tetragonal Pb<sub>4</sub>SSe<sub>2</sub>Te [P4/mmm] ((001)-plane biaxial strain: +1%) was studied in GFN1-xTB (tight binding) (remark: without LO-TO splitting), where its ω<sub>max</sub>(Γ) equals 248 cm^-1.

Within r2SCAN+rVV10, triclinic C<sub>15</sub>H<sub>14</sub>ClCuN<sub>3</sub>O<sub>6</sub> [P-1] is found to have an absolute value of the nuclear quadrupole coupling constant of chlorine of 69.3 MHz and a position of the highest-frequency peak in the chlorine NQR spectrum of 34.6 MHz.

Within r²SCAN, monoclinic La<sub>6</sub>Sn<sub>3</sub>O<sub>2</sub> [C2/m] is found to have a computed band gap E<sub>g</sub> of 0.0 eV.

Within HSE06, monoclinic Na<sub>3</sub>Nd<sub>2</sub>YS<sub>6</sub> [C2/m] (remark: 4f levels left out) is found to have a computed band gap E<sub>g</sub> of 3.1 eV.

Within r²SCAN, orthorhombic TlAg<sub>2</sub>AsS<sub>4</sub> [I222] is found to have a per-atom electron population of the occupied Tl(6s) states of 2.0, an occupied Tl 6s band centre relative to the VBM of -4.70 eV, a per-atom electron population of the occupied Tl(6p) states of 0.9, a per-atom electron population of the occupied Ag(4d) states of 9.8, an occupied Ag 4d band centre relative to the VBM of -3.82 eV and a per-atom electron population of the occupied As(4s) states of 1.4.

Within EAM (force field), rhombohedral Ni<sub>2</sub>Cu<sub>4</sub>Al [R3m] (-2.4% (0001) biaxial strain, out-of-plane dimension fixed) is found to have an E<sub>strained</sub> − E<sub>unstrained</sub> of 12.26 meV atom⁻¹ and a mean in-plane normal stress in the tension-positive convention of -7.512 GPa.

orthorhombic Sc<sub>3</sub>CoAs<sub>2</sub> [Pnma] was studied in r²SCAN, where its PDOS(E<sub>F</sub>) of scandium 3d orbitals per eV per atom of Sc equals 0.43, its PDOS(E<sub>F</sub>) of cobalt 3d orbitals per eV per atom of Co equals 0.33, its PDOS(E<sub>F</sub>) of arsenic 4s orbitals per eV per atom of As equals 0.003 and its PDOS(E<sub>F</sub>) of arsenic 4p orbitals per eV per atom of As equals 0.048.

tetragonal Nb<sub>3</sub>Al(0 0 1) [P4/mmm] was studied in r²SCAN, where its surface energy equals 2.1 J m-2.

cubic In<sub>2</sub>Sn<sub>2</sub>O<sub>7</sub> [Fd-3m] was studied in r²SCAN, where its electron effective mass m* equals 0.19 m_e.

trigonal KTlReBr<sub>6</sub> [P-31c] was studied in r2SCAN+rVV10, where its energy above the convex hull equals 90 meV atom⁻¹, its cohesive energy equals 3.10 eV atom⁻¹, its D<sub>calc</sub> equals 4.85 g cm⁻³ and its formation energy with SOC equals -0.833 eV atom⁻¹.

cubic Hf<sub>3</sub>Co<sub>6</sub>Si<sub>2</sub> [Im-3m] was studied in r²SCAN, where its unscreened plasma frequency equals 2.00 eV, its Fermi-surface rms average of v<sub>F</sub> equals 1.67 ×10⁵ m/s, its product of resistivity and mean free path equals 24.3 ×10⁻¹⁶ Ω m² and its spin polarization of the current equals 33 %.

Within r2SCAN+rVV10, orthorhombic SrPt<sub>3</sub>O<sub>6</sub> [Cmmm] is found to have a net spin moment of 0.0 μ_B/atom.

monoclinic NaTiVO<sub>5</sub> [P2<sub>1</sub>/c] (without spin polarization) was studied in r²SCAN, where its V/N equals 12 Å3/atom.

KLiBeTe2 [P3m1] was studied in r²SCAN, where its lowest zone-centre optic mode frequency (negative when imaginary) equals 58.72 cm^-1, its ⟨ε<sub>∞</sub>⟩ equals 5.064, its direction-averaged n(0) equals 2.250 and its Δn (n<sub>e</sub> − n<sub>o</sub>) equals -0.181.

rhombohedral Zr<sub>2</sub>PTe<sub>2</sub> [R-3m] was studied in r2SCAN+rVV10, where its unscreened plasma frequency equals 3.64 eV, its Fermi-surface rms average of v<sub>F</sub> equals 6.21 ×10⁵ m/s, its product of resistivity and mean free path equals 23.5 ×10⁻¹⁶ Ω m², its minimum plasma energy ħω_p equals 1.93 eV, its max. plasma freq. equals 4.25 eV and its ρλ along the most favorable axis equals 17.2 ×10⁻¹⁶ Ω m².

triclinic Sr<sub>2</sub>B<sub>2</sub>O<sub>5</sub> [P-1] was studied in r²SCAN, where its Frohlich constant for electrons equals 2.81, its electron polaron binding energy E<sub>p</sub> equals 164 meV, its polaron-renormalized electron effective mass equals 1.0 m_e, its hole Fröhlich coupling constant equals 9.51 and its average LO phonon energy equals 56 meV.

VFe2Ni5 [I4/mmm] was studied in PBEsol (remark: doubtful), where its lowest zone-centre optic mode frequency (negative when imaginary) equals 122.9 cm^-1.

orthorhombic SrRh<sub>2</sub>B<sub>2</sub> [Fddd] was studied in r²SCAN, where its % change in a per 1% change in cell volume equals 0.39, its percent change in lattice parameter b per 1% change in volume equals 0.28 and its percentage lattice strain Δc/c at 1% volume dilatation equals 0.33.

Within r²SCAN, the (031) surface of Cu2AlS3 [Imm2] (ending in Cu2Al over 3 S) is found to have a work function of 5.1 eV.

N-type carriers in tetragonal BaCdSb<sub>2</sub> [I4/mmm] was studied in r2SCAN+SOC (remark: The undoped crystal's own electrons and holes change the coefficient by 10 μV/K or more up to 10²⁰ per cm³ at 300 K, up to 10²⁰ at 600 K and up to 10²⁰ at 900 K, and the second set's often at heavier doping and lower temperature too. Those values hang on the overlap, and on giving electrons and holes the same relaxation time. r2SCAN can close a real gap), where its peak thermoelectric power factor per relaxation time at 300 K equals 49 ×10¹⁰ W/(m K² s).

Within r2SCAN+U and HSE06, rhombohedral SrNi<sub>3</sub>(CO<sub>3</sub>)<sub>4</sub> [R32] (remark: signs depend on the cell's orientation) is found to have a piezoelectric constant d11 of 7.7 pC/N and a piezoelectric constant d14 of -14.2 pC/N.

rhombohedral Mg<sub>3</sub>MnBr<sub>8</sub> [R-3m] was studied in r2SCAN+U+rVV10, where its ratio of bulk modulus to shear modulus equals 1.78, its longitudinal sound velocity v<sub>L</sub> equals 3.07 km/s, its shear wave velocity equals 1.74 km/s, its Debye-averaged speed of sound equals 1.94 km/s, its Debye temperature θ<sub>D</sub> equals 193 K and its minimum phonon thermal conductivity equals 0.41 W/(m·K).

Within r²SCAN, orthorhombic Au<sub>3</sub>GeBi [Imma] is found to have an unscreened plasma frequency of 5.44 eV, a Fermi-surface rms average of v<sub>F</sub> of 8.86 ×10⁵ m/s, a product of resistivity and mean free path of 15.5 ×10⁻¹⁶ Ω m², a minimum plasma energy ħω_p of 3.41 eV, a max. plasma freq. of 6.27 eV and a ρλ along the most favorable axis of 11.9 ×10⁻¹⁶ Ω m².

Within r²SCAN, triclinic Gd<sub>4</sub>Zr<sub>3</sub>O<sub>12</sub> [P-1] is found to have a directionally averaged linear thermal expansion coefficient α<sub>L</sub> at 1000 K of 8.2 10⁻⁶/K and a directionally averaged linear thermal expansion coefficient α<sub>L</sub> at 1300 K of 8.3 10⁻⁶/K.